First-principles data

## Mg6BiSb3 [Cm, monoclinic]
DFT (PBEsol) results
Sb–neighbour distance averaged over the 7 closest atoms: 2.958 Å
Bi–neighbour distance averaged over the 7 closest atoms: 2.997 Å